| Formula | Method | Remark | Allen-Feldman thermal conductivity at 100 K [W m-1 K-1] | Allen-Feldman thermal conductivity at 150 K [W m-1 K-1] | Allen-Feldman thermal conductivity at 200 K [W m-1 K-1] | Allen-Feldman thermal conductivity at 250 K [W m-1 K-1] | Allen-Feldman thermal conductivity at 400 K [W m-1 K-1] | Allen-Feldman thermal conductivity at 500 K [W m-1 K-1] |
|---|---|---|---|---|---|---|---|---|
| a-In0.77Si0.17Ge0.06O1.615 | r2SCAN+rVV10 | a learned potential made the glass; this method failed its lab check; its conductivities tend to be low | 0.413 | 0.528 | 0.604 | 0.655 | 0.733 | 0.756 |
| a-Si0.11B0.3C0.35N0.24 (2.765 g/cm3) | r2SCAN+rVV10 | a learned potential made the glass; this method failed its lab check; its conductivities tend to be low | 0.460 | 0.811 | 1.13 | 1.39 | 1.90 | 2.09 |